Computed values

DFT-r2SCAN gives Ti3MnIr4 (P4/mmm) an EFG V$_{zz}$ (Mn) of 0.52 ×10²¹ V/m², a magnitude of C$_Q$(Mn) of 4.16 MHz and a highest Mn NQR frequency of 1.25 MHz.
DFT-r2SCAN gives YIr$_6$B$_5$ (yttrium iridium boride) (C2/m, monoclinic) an EFG V$_{zz}$ (Y) of 7.37 ×10²¹ V/m² and an Y-site field-gradient asymmetry parameter of 0.62.
r2SCAN+U gives NaFe$_2$Mo$_2$O$_8$(OH)·H$_2$O (Cm, monoclinic) an EFG V$_{zz}$ (Na) of 1.00 ×10²¹ V/m², a Na-site field-gradient asymmetry parameter of 0.25, a magnitude of C$_Q$(Na) of 2.52 MHz, a highest Na NQR frequency of 1.27 MHz, an EFG V$_{zz}$ (Fe) of 18.1 ×10²¹ V/m² and a Fe-site field-gradient asymmetry parameter of 0.16.
DFT-r2SCAN gives PbPdF$_5$ (lead palladium fluoride) (C2/c, monoclinic) an EFG V$_{zz}$ (Pb) of -3.34 ×10²¹ V/m² and a Pb-site field-gradient asymmetry parameter of 0.81.
r2SCAN+U gives Ca2TiTaO6 (C2/m) an EFG V$_{zz}$ (Ca) of -2.45 ×10²¹ V/m², a Ca-site field-gradient asymmetry parameter of 0.45, a magnitude of C$_Q$(Ca) of 2.42 MHz, a highest Ca NQR frequency of 0.508 MHz, an EFG V$_{zz}$ (Ti) of 5.97 ×10²¹ V/m² and a Ti-site field-gradient asymmetry parameter of 0.07.
DFT-r2SCAN gives Pd$_6$SnSbTe (I4mm, tetragonal) an EFG V$_{zz}$ (Sn) of -1.66 ×10²¹ V/m², a Sn-site field-gradient asymmetry parameter of 0.00, an EFG V$_{zz}$ (Sb) of -18.8 ×10²¹ V/m², a Sb-site field-gradient asymmetry parameter of 0.00, a magnitude of C$_Q$(Sb) of 246 MHz and a highest Sb NQR frequency of 73.9 MHz.
r2SCAN+rVV10 gives nesquehonite (MgCO$_3$·3H$_2$O) an EFG V$_{zz}$ (Mg) of 0.40 ×10²¹ V/m², a Mg-site field-gradient asymmetry parameter of 0.72, a magnitude of C$_Q$(Mg) of 1.93 MHz, a highest Mg NQR frequency of 0.534 MHz, an EFG V$_{zz}$ (C) of 2.83 ×10²¹ V/m² and a C-site field-gradient asymmetry parameter of 0.09.
r2SCAN+rVV10 gives RbGeTe$_3$ (P-1, triclinic) an EFG V$_{zz}$ (Rb) of 2.08 ×10²¹ V/m², a Rb-site field-gradient asymmetry parameter of 0.39, a magnitude of C$_Q$(Rb) of 6.71 MHz, a highest Rb NQR frequency of 3.44 MHz, an EFG V$_{zz}$ (Ge) of -5.46 ×10²¹ V/m² and a Ge-site field-gradient asymmetry parameter of 0.65.
r2SCAN+rVV10 gives NpSe2Br2 (C2/m) an EFG V$_{zz}$ (Br) of -9.86 ×10²¹ V/m², a Br-site field-gradient asymmetry parameter of 0.78, a magnitude of C$_Q$(Br) of 73.6 MHz and a highest Br NQR frequency of 40.3 MHz.
DFT-r2SCAN gives LaNi5B2 (Immm) an EFG V$_{zz}$ (La) of -15.9 ×10²¹ V/m², a La-site field-gradient asymmetry parameter of 0.77, a magnitude of C$_Q$(La) of 79.0 MHz, a highest La NQR frequency of 15.9 MHz, an EFG V$_{zz}$ (B) of 0.32 ×10²¹ V/m² and a B-site field-gradient asymmetry parameter of 0.27.
DFT-r2SCAN predicts that Na2Cd(SO4)2·4H2O (P21/c) has an EFG V$_{zz}$ (S) of -0.96 ×10²¹ V/m², a S-site field-gradient asymmetry parameter of 0.55, a magnitude of C$_Q$(S) of 1.60 MHz and a highest S NQR frequency of 0.841 MHz.
r2SCAN+rVV10 gives Cs2Rb2TeSe (P4mm) an EFG V$_{zz}$ (Cs) of 3.11 ×10²¹ V/m², a Cs-site field-gradient asymmetry parameter of 0.58, a magnitude of C$_Q$(Cs) of 0.258 MHz, a highest Cs NQR frequency of 0.053 MHz, an EFG V$_{zz}$ (Rb) of -1.37 ×10²¹ V/m² and a Rb-site field-gradient asymmetry parameter of 0.57.